Computed values

compound, symmetry, functional, result
W2Co3Ni3, R32, DFT-PBEsol, "cell volume (hexagonal axes, 24 atoms) 277.0 Å³"
orthorhombic Cs2CaFeHf2F14, "Amm2, No. 38", r2SCAN+U, cell volume 643.2 Å³; number of formula units Z 2
tetragonal Pb2HfTiO6, "P4mm, No. 99", DFT-PBEsol, cell volume (10 atoms) 131.8 Å³
Ti2MoSi, Ama2, HSEsol, cell volume (16 atoms) 232.8 Å³; volume per atom 14.55 Å³